Simulation summary

Calculations on trigonal TlNiAlF$_{6}$ (#149) (ε$_{biax}$ = +1.2% in the (0001) plane) with GW (G0W0 from r2SCAN) (remark: doubtful: the step to a band edge, which was taken from another method's bands, may not hold here) yield a theoretical band gap of 7.67 eV.
With HSE06, we obtain for rhombohedral HgGa$_{4}$Sb$_{4}$Te (#160) a theoretical band gap of 0.57 eV.
With vdW-DF3-opt2, we obtain for tetragonal Cs$_{2}$PdSe$_{8}$ (#142) a theoretical band gap of 1.03 eV.
Calculations on monoclinic Zn$_{2}$AuInSn$_{2}$Te$_{8}$ (#12) with HSE06 yield a theoretical band gap of 0.00 eV.